Calculated properties

Compound  Symmetry  Method  Result
Ba3SrF8  I4/mmm, tetragonal  PBE0  cell volume 455.5 Å³; number of formula units Z 2; volume per atom 18.98 Å³
GaPaV2O8  Cmmm, orthorhombic  r²SCAN  cell volume (24 atoms) 268.1 Å³; volume per atom 11.17 Å³
In3Ga5P8  P3m1, trigonal  PET-MAD-S 1.6 (machine-learned potential)  cell volume 356.3 Å³; number of formula units Z 1
LiPd2Al  Fm-3m, cubic  GGA-PBE  cell volume 219.8 Å³; number of atoms in the cell 16
CaAl2Si2  P-3m1  r²SCAN  cell volume (5 atoms) 105.1 Å³
TlIn  R-3m, rhombohedral  PET-MAD-S 1.6 (machine-learned potential)  cell volume (hexagonal axes, Z = 3) 169.3 Å³
PbZnSSe  Pmm2, orthorhombic  PET-MAD-S 1.6 (machine-learned potential)  cell volume 103.7 Å³; number of atoms in the cell 4
DySi3O  R-3m, rhombohedral  r2SCAN+rVV10  cell volume (hexagonal axes, Z = 12) 1090 Å³
Ba2Ir3Al9  Cmcm, orthorhombic  r²SCAN  cell volume (56 atoms) 1041 Å³
delafossite YCuO2  R-3m  r2SCAN+SOC  cell volume (hexagonal axes, 12 atoms) 183.7 Å³; volume per atom 15.31 Å³
ordered Mg0.5Cd0.5Sc2O4  F-43m, cubic  MACE-MPA-0 (machine-learned potential)  cell volume 716.3 Å³; number of atoms in the cell 56
PtO2(O2)  C2/m  r2SCAN+rVV10  cell volume 131.2 Å³; number of formula units Z 2; volume per atom 13.12 Å³